Calculated properties

1. Zn7Sc2 in Cmcm, no. 63: r2SCAN electrons per atom (filled shells, Sc 3d) 2.3, band centre from the Fermi level (filled shells, Sc 3d) -1.86 eV, electrons per atom (filled shells, Zn 3d) 10, band centre from the Fermi level (filled shells, Zn 3d) -7.82 eV
2. Al12Nb in Im-3, no. 204: r2SCAN permittivity at 633 nm (ε1) -19, permittivity at 633 nm (ε2) 42